DFT results

When ZnSiN2 [R3m] (-4.5% (0001) biaxial strain, out-of-plane dimension fixed) is calculated with DFT (PBEsol), the strain energy is 68.99 meV per atom and the average in-plane stress (σxx + σyy)/2 (tensile > 0) is -24.89 GPa.
When zinc-blende InP ((110) in-plane biaxial strain of +1.2%) is calculated with Vashishta (force field), the strain energy is 2.797 meV per atom and the average in-plane stress (σxx + σyy)/2 (tensile > 0) is 1.468 GPa.
When cubic Li2S (sheared by +1.5% between the [110] and [001] axes) is calculated with DFT (PBE), the strain energy is 0.366 meV per atom and the shearing stress (τ) is 0.502 GPa.
We ran MACE-MPA-0 (machine-learned potential) on AlB2-type NbB2 [P6/mmm] (+1% axial strain along [0001] at fixed cross-section) and found that its strain energy is 1.085 meV per atom and its uniaxial stress (+ tensile, − compressive) is 3.644 GPa.
When GaAlP2 [P3m1] (ε_[0001] = -2%, uniaxial) is calculated with DFT (PBE), the strain energy is 4.245 meV per atom and the uniaxial stress (+ tensile, − compressive) is -3.255 GPa.
We ran PBE+D3(BJ) on CuAu-I GaAlAs2 (-3.6% axial strain along [001] at fixed cross-section) and found that its strain energy is 10.16 meV per atom and its uniaxial stress (+ tensile, − compressive) is -3.976 GPa.
When SiC [Cmmm] (+2.25% shear strain between [010] and [100]) is calculated with r2SCAN+D3(BJ), the strain energy is 0.302 meV per atom and the shearing stress (τ) is 0.326 GPa.
When berndtite (SnS2) [P-3m1] ((0001) in-plane biaxial strain of +1%) is calculated with r2SCAN+D3(BJ), the strain energy is 2.047 meV per atom and the average in-plane stress (σxx + σyy)/2 (tensile > 0) is 1.571 GPa.
When rock-salt ScSb [Fm-3m] (+1% biaxial strain in the (110) plane, other dimensions held) is calculated with MACE-MPA-0 (machine-learned potential), the strain energy is 2.451 meV per atom and the average in-plane stress (σxx + σyy)/2 (tensile > 0) is 1.497 GPa.
When rock-salt TiC [Fm-3m] (+1.6% biaxial strain in the (001) plane) is calculated with MEAM (force field), the strain energy is 9.613 meV per atom and the average in-plane stress (σxx + σyy)/2 (tensile > 0) is 8.622 GPa.
When CdCl2-type CdBr2 (+4.5% axial strain along [11-20] at fixed cross-section) is calculated with PBE+D3(BJ), the strain energy is 7.133 meV per atom and the uniaxial stress (+ tensile, − compressive) is 1.839 GPa.
We ran RPBE on Mg2Si [Fm-3m] (+3% uniaxial strain along [111]) and found that its strain energy is 5.875 meV per atom and its uniaxial stress (+ tensile, − compressive) is 2.782 GPa.
When InBPSb [R3m] ((0001) in-plane biaxial strain of -1.5%) is calculated with optB88-vdW, the strain energy is 4.975 meV per atom and the average in-plane stress (σxx + σyy)/2 (tensile > 0) is -2.364 GPa.
When α-GaN (+2.4% (11-20) biaxial strain, out-of-plane dimension fixed) is calculated with Stillinger-Weber (force field), the strain energy is 19.54 meV per atom and the average in-plane stress (σxx + σyy)/2 (tensile > 0) is 10.94 GPa.
When zinc-blende AlP [F-43m] (ε_[111] = +1%, uniaxial) is calculated with DFT (PBEsol), the strain energy is 0.894 meV per atom and the uniaxial stress (+ tensile, − compressive) is 1.446 GPa.
When CuAu-ordered GaAlN2 [P-4m2] (-1% biaxial strain in the (001) plane) is calculated with PET-MAD-S 1.6 (machine-learned potential), the strain energy is 2.002 meV per atom and the average in-plane stress (σxx + σyy)/2 (tensile > 0) is -2.979 GPa.
When rutile MgF2 [P42/mnm] (ε_[001] = +1%, uniaxial) is calculated with PET-MAD-S 1.6 (machine-learned potential), the strain energy is 0.545 meV per atom and the uniaxial stress (+ tensile, − compressive) is 1.644 GPa.
We ran DFT (PBEsol) on vacancy-ordered double perovskite Cs2SnCl6 [Fm-3m] ((001) in-plane biaxial strain of -1%) and found that its strain energy is 0.510 meV per atom and its average in-plane stress (σxx + σyy)/2 (tensile > 0) is -0.197 GPa.
We ran PET-OMat-S (machine-learned potential) on Nb2AlC MAX phase [P63/mmc] ((10-10) in-plane biaxial strain of -4.5%) and found that its strain energy is 68.21 meV per atom and its average in-plane stress (σxx + σyy)/2 (tensile > 0) is -17.65 GPa.
When NiB [Cmcm] ((100) in-plane biaxial strain of -1.2%) is calculated with CHGNet 0.3.0 (machine-learned potential), the strain energy is 1.484 meV per atom and the average in-plane stress (σxx + σyy)/2 (tensile > 0) is -2.426 GPa.
We ran PET-OMAD-S (machine-learned potential) on GaBP2 [R3m] (sheared by +5.4% between the [0001] and [1-100] axes) and found that its strain energy is 7.854 meV per atom and its shearing stress (τ) is 3.051 GPa.
When TiZrS4 [P-3m1] ((0001) in-plane biaxial strain of +2.4%) is calculated with PBE+D3(BJ), the strain energy is 10.18 meV per atom and the average in-plane stress (σxx + σyy)/2 (tensile > 0) is 3.647 GPa.
When Au5Sb [R32] (-0.8% biaxial strain in the (0001) plane) is calculated with PET-OMat-S (machine-learned potential), the strain energy is 0.430 meV per atom and the average in-plane stress (σxx + σyy)/2 (tensile > 0) is -0.465 GPa.
When Zn2STe [P3m1] ((0001) in-plane biaxial strain of +2%) is calculated with PET-OMat-S (machine-learned potential), the strain energy is 6.233 meV per atom and the average in-plane stress (σxx + σyy)/2 (tensile > 0) is 2.018 GPa.